DFT results

crystal & space group & system & theory & median free path of the heat carriers [nm] & median group velocity v$_g$ of the heat carriers [km s⁻¹] & median heat-carrier lifetime [ps] \\
\hline
Co(IO3)2 & P21 & at 300 K & DFT-r2SCAN & 21 & 2.2 & 8.9 \\
AgRuTeO6 & P-31c & at 300 K & DFT-r2SCAN & 24 & 2.5 & 9.9 \\
ZnO & #160 & T/K = 300 & DFT-r2SCAN & 120 & 2.8 & 42 \\
Ca2NCl & R-3m & at 300 K & DFT-r2SCAN & 14 & 3.3 & 4.3 \\
Yb2Si2O7 & C2/m & at 300 K & DFT-r2SCAN & 54 & 3.0 & 14 \\
BiYO$_4$ & #15 & T/K = 300 & DFT-r2SCAN & 21 & 2.6 & 7.7 \\
Mn$_6$SbO$_{12}$ & #148 & T/K = 600 & r2SCAN+U & 11 & 3.2 & 2.5 \\
Cu4O3 & I41/amd & at 300 K & DFT-r2SCAN & 51 & 2.1 & 20 \\
LiZnN & F-43m & at 300 K & DFT-r2SCAN & 29 & 3.5 & 8.8 \\
BaLaCuTe3 & Pnma & at 300 K & r2SCAN+rVV10 & 16 & 1.4 & 12 \\
PdYAs & #62 & T/K = 300 & DFT-r2SCAN & 25 & 2.3 & 9.4 \\
RuFeHfGe & #216 & T/K = 300 & DFT-r2SCAN & 39 & 2.7 & 13 \\
In$_2$ZnSe$_2$S$_2$ & #5 & T/K = 300 & r2SCAN+rVV10 & 94 & 2.0 & 40 \\
Ba2Sc2O5 & Pbam & at 300 K & DFT-r2SCAN & 28 & 2.8 & 8.9 \\
MgAs$_2$O$_4$ & #135 & T/K = 600 & DFT-r2SCAN & 17 & 3.0 & 5.5 \\
CuMnSnS4 & Imma & at 300 K & DFT-r2SCAN & 91 & 2.9 & 28 \\
O3-NiO$_2$ & - & T/K = 300 & r2SCAN+U+rVV10 & 200 & 5.4 & 28 \\
Ba$_2$Si$_3$O$_8$ & #4 & T/K = 300 & DFT-r2SCAN & 15 & 2.4 & 5.4 \\
NbFeBa$_2$O$_6$ & #225 & T/K = 300 & r2SCAN+U & 11 & 3.2 & 5.0 \\
SnCu$_3$Ba$_4$O$_9$ & #223 & T/K = 300 & DFT-r2SCAN & 26 & 2.7 & 7.3 \\
Ba3Y2Cu2PtO10 & C2/m & at 600 K & DFT-r2SCAN & 11 & 2.4 & 4.5 \\
MgTlRbF$_4$ & #107 & T/K = 300 & DFT-r2SCAN & 2.3 & 1.9 & 1.4 \\
BaCrP$_2$O$_8$ & #12 & T/K = 600 & r2SCAN+U & 1.9 & 2.7 & 0.78 \\
TbRbSe$_2$ & #166 & T/K = 600 & r2SCAN+rVV10 & 8.5 & 1.8 & 4.9 \\